DFT results

* InSiSe3 in P-31m: TASK theoretical E_g 1.94 eV
* VFe5 in P4/mmm: r2SCAN + SOC spin-only magnetisation 1.74 T
* RbBeGaBr4 in P2_1/m: r2SCAN+rVV10 number of electrons in occupied 4p states per Rb atom 6.0, rubidium 4p band centre (filled states only, valence band top at zero) -10.01 eV, number of electrons in occupied 4s states per Ga atom 1.9, gallium 4s band centre (filled states only, valence band top at zero) -2.84 eV, number of electrons in occupied 4p states per Ga atom 0.8, number of electrons in occupied 4p states per Br atom 5.4
* LiNpSeS in R3m: r²SCAN magnetic moment per atom 1.00 Bohr magnetons per atom